* FeReF6 (space group C2/m): HSE06 calculated band gap 3.1 eV
* perovskite KTaO₃, ε_biax = +1.5% in the (110) plane: DD-r2SCANH calculated band gap 3.9 eV [observed: unstrained KTaO3 (perovskite, Pm-3m): band gap 3.5 eV (approximate)]
* Ca₂V₃O₈ (space group C2/m): r2SCAN+U calculated band gap 1.0 eV
* CrHf₇Zr₈O₃₂ (space group I-42m): r2SCAN calculated band gap 2.3 eV
* KSr₂PuBr₈ (space group P2/m): HSE06 calculated band gap 3.5 eV
* Ba₂CuGa₇ (space group P-4m2): r2SCAN calculated band gap 0.0 eV
* In₈NAs₇ (space group R3): PBEsol calculated band gap 0.0 eV
* Y₂CuSe (space group Cmcm): vdW-DF3-opt1 calculated band gap 0.0 eV
* C₂₄H₂₂CuN₄O₈ (space group P-1): HSE06 calculated band gap 3.9 eV
* C₄H₈N₁₂S₆ (space group P2₁/c): TASK calculated band gap 0.6 eV
* InGa₆As₅Bi₂ (space group Imm2), ε_biax = +2.25% in the (001) plane: MS1 calculated band gap 0.0 eV
* K3CuF6 (space group P21/c): HSE06 calculated band gap 4.4 eV
* CaZnHf₂N₄ (space group Cmcm): r2SCAN calculated band gap 1.0 eV
* Zr₂Ru (space group P-3m1), in the unit cell of Ta₂Ru: HSE06 calculated band gap 0.0 eV
* orthorhombic SrMoO₃: r2SCAN calculated band gap 0.0 eV
* C18H26F12HgN2P2S2 (space group P-1): HSE06 calculated band gap 3.8 eV
* Ba2ScBiO6 (space group R-3): r2SCAN (remark: doubtful) calculated band gap 2.4 eV
* Ce₂Ir₃Si₅ (space group Ibam): r2SCAN calculated band gap 0.0 eV
* Ti6WMoC4 (space group R3m): HSE03+SOC calculated band gap 0.0 eV
* KSb (space group P2₁/c): HSE06+D3 calculated band gap 1.3 eV [observed: band gap 0.9 eV]
* MgCdO2 (space group R-3m), +2.4% biaxial strain in the (0001) plane: LDA calculated band gap 1.2 eV
* C₁₅H₂₆O₃S (space group P1), at p = 1 GPa: sX-LDA (remark: doubtful: the cell may not be fully relaxed) calculated band gap 5.4 eV
* CuTiTeO₆ (space group C2/c): HSE06 calculated band gap 3.5 eV
* half-Heusler VRuSb (space group F-43m): HSE06 calculated band gap 1.2 eV
* ZnVO₃ (space group Pnma): r2SCAN+U calculated band gap 0.6 eV
* GdAgOSe (space group P4/nmm), in the unit cell of LaAgOSe: r2SCAN calculated band gap 1.2 eV
* RbScHf₂O₆ (space group P4/mmm), in the unit cell of RbAlHf₂O₆: HSE06 calculated band gap 2.9 eV
* Sr₂Ru₂O₇ (space group Fd-3m): HSE06 calculated band gap 0.0 eV
* Na₅PaO₅ (space group C2/m): HSE06 calculated band gap 4.0 eV
* MgMn₄O₈ (space group C2/m): HSE06 calculated band gap 2.6 eV
* Cs₅AgO₂Te (space group P4/mmm): WC calculated band gap 1.2 eV
* CaRh₃Ge₆ (space group Cmcm): r2SCAN calculated band gap 0.0 eV